Task: estimate the r²SCAN result for Sc4Au5Zn (#123).
Answer: mean net atomic charge of Sc from Bader analysis 1.67 e, mean net atomic charge of Au from Bader analysis -1.42 e and mean net atomic charge of Zn from Bader analysis 0.43 e

Q: What does r²SCAN give for Na2NiRh2S6 (C2/m)?
A: The mean net atomic charge of Na from Bader analysis is 0.86 e, the mean net atomic charge of Ni from Bader analysis is 0.78 e, the mean net atomic charge of Rh from Bader analysis is 0.63 e and the mean net atomic charge of S from Bader analysis is -0.63 e.

Task: estimate the r²SCAN result for Nb4RhPt3 (#123).
Answer: mean net atomic charge of Nb from Bader analysis 1.10 e, mean net atomic charge of Rh from Bader analysis -1.03 e and mean net atomic charge of Pt from Bader analysis -1.12 e

Q: What does r²SCAN give for ordered Sr0.5Ca0.5B6 (#225)?
A: The mean net atomic charge of Sr from Bader analysis is 1.55 e, the mean net atomic charge of Ca from Bader analysis is 1.58 e and the mean net atomic charge of B from Bader analysis is -0.26 e.

Task: estimate the r²SCAN result for Ag5As (#8).
Answer: mean net atomic charge of Ag from Bader analysis 0.05 e and mean net atomic charge of As from Bader analysis -0.25 e

Q: What does r²SCAN give for Sr5Ga2Ge (#140)?
A: The mean net atomic charge of Sr from Bader analysis is 1.21 e, the mean net atomic charge of Ga from Bader analysis is -1.70 e and the mean net atomic charge of Ge from Bader analysis is -2.64 e.

Q: What does r²SCAN give for Sc2RhGe (P21/m)?
A: The mean net atomic charge of Sc from Bader analysis is 1.54 e, the mean net atomic charge of Rh from Bader analysis is -1.74 e and the mean net atomic charge of Ge from Bader analysis is -1.33 e.

Q: What does r2SCAN+rVV10 give for Y8As3PTe3 (R-3m)?
A: The mean net atomic charge of Y from Bader analysis is 1.62 e, the mean net atomic charge of As from Bader analysis is -2.09 e, the mean net atomic charge of P from Bader analysis is -2.07 e and the mean net atomic charge of Te from Bader analysis is -1.54 e.